DFT results

crystal  theory  maximum p-type power factor (direction-averaged, from a model fitted to full matrix elements) [μW/(cm K²)]
defect chalcopyrite cadmium aluminum selenide  a model fitted to full electron-phonon transport (PBEsol, on bands fitted to HSE06's, with spin-orbit coupling)  6.8